First-principles data

* AuGa₅La (P4/mmm, #123): r2SCAN average La Bader charge 1.29 e, average Au Bader charge -1.17 e, average Ga Bader charge -0.02 e
* GeMnYb (Pnma, #62): r2SCAN average Yb Bader charge 1.33 e, average Mn Bader charge 0.33 e, average Ge Bader charge -1.66 e
* CdSe (I4/m): r2SCAN+rVV10 average Cd Bader charge 0.82 e, average Se Bader charge -0.82 e
* Fr2AuOH (P21/m): r2SCAN+rVV10 average Fr Bader charge 0.82 e, average Au Bader charge -0.79 e, average O Bader charge -1.34 e, average H Bader charge 0.49 e
* Cu₈InMg₃ (R3m, #160): r2SCAN average Mg Bader charge 1.57 e, average Cu Bader charge -0.60 e, average In Bader charge 0.05 e
* AgBa₂O₈P₂ (C2/m, #12): r2SCAN average Ag Bader charge 1.06 e, average Ba Bader charge 1.69 e, average P Bader charge 3.85 e, average O Bader charge -1.52 e
* Ag₂Fr₂Se₄Ti (C222, #21): r2SCAN+rVV10 average Fr Bader charge 0.80 e, average Ag Bader charge 0.23 e, average Ti Bader charge 1.64 e, average Se Bader charge -0.93 e
* C₁₆H₁₂F₃NO₄ (P1̄, #2): r2SCAN+rVV10 average C Bader charge 0.39 e, average H Bader charge 0.18 e, average O Bader charge -1.25 e, average N Bader charge -1.38 e, average F Bader charge -0.68 e
* CaCuSi₂ (Cmcm, #63): r2SCAN average Ca Bader charge 1.38 e, average Cu Bader charge -0.52 e, average Si Bader charge -0.43 e
* Cr₂FeO₈Rb (Pnma, #62): r2SCAN+U average Rb Bader charge 0.91 e, average Fe Bader charge 2.04 e, average Cr Bader charge 2.21 e, average O Bader charge -0.92 e
* Ca2YAu (P4mm): r2SCAN average Ca Bader charge 1.02 e, average Y Bader charge 0.21 e, average Au Bader charge -2.25 e
* Ca₂FeH₈Sr (P3̄m1, #164): r2SCAN average Sr Bader charge 1.55 e, average Ca Bader charge 1.46 e, average Fe Bader charge 0.35 e, average H Bader charge -0.60 e
* F₃H₄MnN (Pnma, #62): r2SCAN+U average N Bader charge -1.18 e, average H Bader charge 0.51 e, average Mn Bader charge 1.65 e, average F Bader charge -0.83 e
* ScPtZn4 (Pmma): r2SCAN average Sc Bader charge 1.57 e, average Pt Bader charge -1.36 e, average Zn Bader charge -0.05 e
* Ca2Pd2Au15 (R-3m): r2SCAN average Ca Bader charge 1.54 e, average Pd Bader charge -0.05 e, average Au Bader charge -0.20 e
* Fe₃In₂S₂ (R3̄m, #166): r2SCAN average Fe Bader charge 0.35 e, average In Bader charge 0.39 e, average S Bader charge -0.92 e
* AsCaMgSbSr (Cmc2₁, #36): r2SCAN+rVV10 average Sr Bader charge 1.37 e, average Ca Bader charge 1.45 e, average Mg Bader charge 1.53 e, average Sb Bader charge -2.14 e, average As Bader charge -2.22 e
* KMnIn2Cl5 (Cmc21): r2SCAN+U+rVV10 average K Bader charge 0.84 e, average Mn Bader charge 1.43 e, average In Bader charge 0.79 e, average Cl Bader charge -0.77 e
* CaCe₂Rb₃Se₆ (C2/m, #12): r2SCAN+rVV10 average Rb Bader charge 0.79 e, average Ca Bader charge 1.51 e, average Ce Bader charge 1.87 e, average Se Bader charge -1.27 e
* Ti3Ni12Ga (P-6m2): r2SCAN average Ti Bader charge 1.45 e, average Ni Bader charge -0.40 e, average Ga Bader charge 0.49 e
* MnAl(HPO₄)₂(OH)·6H₂O (P1̄, #2): r2SCAN+U+rVV10 average Mn Bader charge 1.63 e, average Al Bader charge 2.62 e, average H Bader charge 0.64 e, average P Bader charge 3.88 e, average O Bader charge -1.44 e
* GaMnZr₂ (P4/mmm, #123): r2SCAN average Zr Bader charge 0.90 e, average Mn Bader charge -0.67 e, average Ga Bader charge -1.13 e
* F₈GeZn₂ (C2/m, #12): r2SCAN average Zn Bader charge 1.55 e, average Ge Bader charge 2.83 e, average F Bader charge -0.74 e
* AgBaPtSr (F4̄3m, #216): r2SCAN average Ba Bader charge 1.16 e, average Sr Bader charge 1.34 e, average Pt Bader charge -1.62 e, average Ag Bader charge -0.88 e
* As₄Au₃Ba₂Cu (P4̄m2, #115): r2SCAN average Ba Bader charge 1.35 e, average Cu Bader charge 0.18 e, average Au Bader charge -0.50 e, average As Bader charge -0.35 e
* Pt₂RuY₃ (Cmmm, #65): r2SCAN average Y Bader charge 1.67 e, average Ru Bader charge -1.53 e, average Pt Bader charge -1.75 e
* Br₆Ge₂RbTl (C2/c, #15): r2SCAN+rVV10 average Rb Bader charge 0.85 e, average Tl Bader charge 0.71 e, average Ge Bader charge 0.94 e, average Br Bader charge -0.57 e
* BaGa₂O₆Ti (C2/c, #15): r2SCAN average Ba Bader charge 1.62 e, average Ga Bader charge 1.95 e, average Ti Bader charge 2.23 e, average O Bader charge -1.29 e
* CeClF₄Li (C2/m, #12): r2SCAN average Li Bader charge 0.92 e, average Ce Bader charge 2.58 e, average Cl Bader charge -0.57 e, average F Bader charge -0.73 e
* BaSiAs2 (C2/c): r2SCAN+rVV10 average Ba Bader charge 1.37 e, average Si Bader charge 1.29 e, average As Bader charge -1.33 e
* Cu₄Pd₂Pt₃ (C2/m, #12): r2SCAN average Pd Bader charge -0.10 e, average Pt Bader charge -0.40 e, average Cu Bader charge 0.35 e
* Cs₅F₆Tl (C2/m, #12): r2SCAN average Cs Bader charge 0.89 e, average Tl Bader charge 0.82 e, average F Bader charge -0.88 e